compound  space group  method  remark  result
Mn3CdO4  #166  DFT-PBEsol  -  total spin moment 0.00 μB/formula unit
Fe3AuN  #221  DFT (r2SCAN)  -  net magnetic moment 8.15 μB per formula unit
Si33C31  #6  DFT (r2SCAN)  -  net moment 0.00 μB/formula unit
Ni7Zn3  C2/m  optB88-vdW  -  total spin moment per formula unit 1.59 μB
LuHfN2  #166  DFT (r2SCAN)  -  net magnetic moment 0.00 μB per formula unit
Te20O41  P1  DFT (r2SCAN)  -  total magnetic moment per formula unit 0.00 μB
Ca5Lu3As6  #146  DFT (r2SCAN)  -  net moment 0.88 μB/formula unit
HfNi2Rh  #123  DFT (r2SCAN)  -  net moment per formula unit 0.7 μB
Ru15Zn2Al  #12  DFT (r2SCAN)  -  magnetic moment per formula unit 0.00 μB
cubic LaCoO3  #221  HSE03  doubtful  total magnetic moment 0.00 μB per formula unit
Ag2NiF4  #55  DFT (r2SCAN)  -  total spin moment 0.00 μB/formula unit
Ba2TiO3(TeO3)  #160  r2SCANh  -  total spin moment 0.00 μB per formula unit